DFT results

B1WC run on ZnAlPSe (R3m, #160) finished: unit cell volume (hexagonal axes, 12 atoms) = 253.1 Å³
GGA-PBE run on Pr2MnPd7P3 (I-4m2, #119) finished: unit cell volume (Z = 2) = 458.6 Å³